Crystal  Symmetry  System  Theory  Remark  Result
orthorhombic Hf₆CrOsRu₄  Immm, orthorhombic  -  PET-OMat-S (machine-learned potential)  -  lowest optical phonon at the zone centre (negative if imaginary) 90.49 cm⁻¹
orthorhombic Y₆Ni₂Zn  Immm, orthorhombic  -  r2SCAN meta-GGA  -  states at the Fermi level per eV per atom of its element (Y 4d) 0.91; states at the Fermi level per eV per atom of its element (Ni 3d) 0.35; states at the Fermi level per eV per atom of its element (Zn 3d) 0.013
monoclinic ScRhCl₆  C2, monoclinic  -  r2SCAN+rVV10  -  volume 23.4 Å³/atom
MoRhIr4  Cmmm  -  r2SCAN meta-GGA  -  states at the Fermi level 0.64 per eV per atom
rutile NbO₂  -  -  PBEsol+DMFT  -  largest lasting moment of a d shell in the paramagnet 0.142 μB; largest instantaneous moment of a d shell 1.439 μB; mass enhancement of the quasiparticles 1.167
orthorhombic YbNiIn₂  Cmcm, orthorhombic  -  r2SCAN meta-GGA  -  wavelength (dip in reflectance) 650 nm; reflectance (dip in reflectance) 49 %
LiZn2GaO4  I-42m  -  PET-MAD-S 1.6 (machine-learned potential)  -  lowest optical phonon at the zone centre (negative if imaginary) 155.3 cm⁻¹; mean lattice thermal conductivity at 300 K 24.16 W/(m K); lattice thermal conductivity across the c axis at 300 K 23.25 W/(m K); lattice thermal conductivity along the c axis at 300 K 25.98 W/(m K); mean lattice thermal conductivity at 300 K with a single isotope of each element 25.69 W/(m K)
Ag4Zn  R-3m  -  r2SCAN meta-GGA  -  permittivity at 633 nm (ε1) -20; permittivity at 633 nm (ε2) 5.8
orthorhombic InAlO₃  Cmc2₁, orthorhombic  -  rVV10  -  lowest optical phonon at the zone centre (negative if imaginary) 74.96 cm⁻¹
Ti2Pt2Zn  P4/mbm  -  r2SCAN meta-GGA  -  shear modulus 51.9 GPa; Young's modulus 141 GPa; Poisson ratio 0.36; density 11.3 g/cm³; hydrostatic bulk modulus 172 GPa; universal anisotropy index 0.95
trigonal In₂Al₄N₃Sb₃  P3m1, trigonal  -  r2SCAN meta-GGA  -  energy of formation -0.06 eV/atom
baddeleyite (ZrO₂)  -  H interstitial paired with the F interstitial  HSE06 hybrid DFT  F_i–H_i can rearrange into a lower defect; the host may rearrange around F_i(0); F_i can rearrange into a lower defect  binding energy (positive if they attract) (between neutral defects) 4.36 eV
Pt9In2Bi  P4/mmm  Sb substituting for Bi, 1 in 4  r2SCAN meta-GGA  -  lattice constant a 4.040 Å; lattice constant c 12.16 Å; mean distance from the doped site to its 12 nearest neighbours 2.860 Å; change in volume per atom -0.485 %
SrSn4Se5  C2/m  Sb substituting for Se (site 2 of 3), 1 in 15  HSE06 hybrid DFT  doubtful: the cells may differ in a second way, such as a distortion that only some of them made, so their differences needn't come from the stated change  computed widest gap near the Fermi level 0.457 eV
monoclinic ScTiNiSi₂  C2/m, monoclinic  -  r2SCAN meta-GGA  -  resistivity times mean free path along worst axis 24.0 ×10⁻¹⁶ Ω m²
rhombohedral ordered BeTe₀.₅Se₀.₅  R3m, rhombohedral  -  HSE06 hybrid DFT  -  computed band gap 2.51 eV